Within r²SCAN+rVV10 with HSE06 band edges, TlErS2(0001)/Ba2PCl(0001) (remark: 4f levels left out) is found to have a valence offset (film less substrate) of -0.02 eV and a conduction offset (film less substrate) of -0.02 eV.